First-principles data

When the Ga0.9375In0.0625Sb/Ga0.3125Al0.6875Sb heterojunction, (001) orientation, at the in-plane lattice constant of InAs is calculated with HSE06 + spin-orbit coupling, the conduction-band offset (second layer minus the first layer) is 0.458 eV, the valence-band offset (first layer minus the second layer) is 0.324 eV, the computed band gap of the first layer is 0.516 eV and the computed band gap of the second layer is 1.298 eV.
We ran r²SCAN on the (210) surface of tetrapalladium sulfide (No. 114) and found that its surface energy is 1.23 J/m^2.
We ran r2SCAN+rVV10 on C6H3Cl3O (No. 14) and found that its ⟨q_Bader⟩(C) is 0.17 e, its ⟨q_Bader⟩(H) is 0.28 e, its ⟨q_Bader⟩(O) is -1.18 e and its ⟨q_Bader⟩(Cl) is -0.23 e.
We ran MACE-MPA-0 (machine-learned potential) on Sc3As2Bi (No. 164) (remark: without LO-TO splitting) and found that its highest-frequency Γ mode without LO–TO splitting is 236 1/cm.
We ran r2SCAN+U on the (12-1) surface of Y3VO5(OH)3 (No. 11) (outermost layer H (out of O3H2), subsurface OH, O3H (out of O3H2) and VO) and found that its surface energy is 0.80 J/m^2.
We ran r²SCAN on YbMnGe (Pnma) and found that its 4s orbital population per Ge atom (occupied states) is 1.3, its occupied Ge 4s band center relative to the Fermi level is -8.95 eV, its 4p orbital population per Ge atom (occupied states) is 3.4 and its occupied Ge 4p band center relative to the Fermi level is -2.65 eV.
We ran r²SCAN on Ba2CaB6O12 (No. 167) and found that its distance to the convex hull is 0.0 meV atom⁻¹, its crystal binding energy relative to isolated atoms is 6.60 eV atom⁻¹ and its density is 3.61 g/cm³.
When AuAg3 (I4/mmm) is calculated with MACE-MPA-0 (machine-learned potential) (remark: without LO-TO splitting), the highest-frequency Γ mode without LO–TO splitting is 143 1/cm.